Simulation summary

| Formula | Symmetry | Case | Functional | Remark | Result |
|---|---|---|---|---|---|
| PdIn4 | I4/mmm | - | r2SCAN | - | quadrupole coupling size (In) 208 MHz; highest NQR line (In) 34.6 MHz |
| BaHf2O5 | C2/m, no. 12 | La substitutional on Ba, Wyckoff 4i, at 0.15 0 0.5 in direct coordinates | r2SCAN with HSE06 band edges | further charges may be stable | unpaired electrons (charge +1) 0.00; unpaired electrons (charge 0) 1 |
| BaRh2Sn | Pmmn | - | LDA+SOC | - | calculated band gap 0.0 eV |
| B4N2PBi | Cm | - | TM | - | density of states within about 0.2 eV of the Fermi level 0.257 states/eV per atom |
| La2AuZnGe2 | Pmm2, no. 25 | - | r2SCAN+rVV10 | - | work of adhesion to MgO(001) by r2SCAN+rVV10 0.90 J/m² |
| C2/m CuAl(10-1) on Cm B4C(010) | - | - | r2SCAN+rVV10 | - | shortest distance across 1.96 Å |
| Ba2NiTe4O10Cl2 | P-1, no. 2 | - | r2SCAN+U | - | energy above hull 0.0 meV/atom; density 5.05 g/cm³; formation energy with spin-orbit coupling -1.752 eV/atom |
| Na2PbNpS4 | P2/m, no. 10 | - | r2SCAN | - | electrons per atom (filled shells, Pb 6s) 1.9; band centre from the valence band top (filled shells, Pb 6s) -6.53 eV; electrons per atom (filled shells, Pb 6p) 1.5; electrons per atom (filled shells, Np 6d) 2.3; electrons per atom (filled shells, Np 5f) 3.9; band centre from the valence band top (filled shells, Np 5f) -1.08 eV |
| film of R-3m NaLuS2(0001) on Cmc21 K2Se3(110) | - | - | r2SCAN+rVV10 | - | work of separation 0.56 J/m²; shortest distance across 2.80 Å; interface dipole -1.19 eV |
| Sc4Bi2SeS | I-4m2 | - | PBEsol | - | density of states within about 0.2 eV of the Fermi level 0.504 states/eV per atom |
| KIr(PO4)2 | C2/m, no. 12 | - | r2SCAN | - | hole mass (along b) 6.1 m_e; hole mass (at 7° from the normal to the bc plane) 6.8 m_e; hole mass (at 7° from c) 34 m_e |
| C16H16N2O4 | P-1, no. 2 | - | r2SCAN+rVV10 shifted to the HSE06 gap | - | onset of direct absorption at 1 per μm 3.99 eV; calculated onset above band gap 0.16 eV; onset of direct absorption at 10 per μm 4.05 eV; direct absorption at 589 nm 0.00 per μm; efficiency of an ideal solar cell 0.5 μm thick by direct absorption 0.0 % |